First-principles data

formula & symmetry & functional & remark & result \\
\hline
BST 50/50 & Cm, no. 8 & rigid-ion Morse (force field) & doubtful & volume of the unit cell 249.0 Å³; number of atoms in the cell 20 \\
KBiSnI6 & P312, no. 149 & r2SCAN+rVV10 & - & volume of the unit cell (9 atoms) 406.2 Å³ \\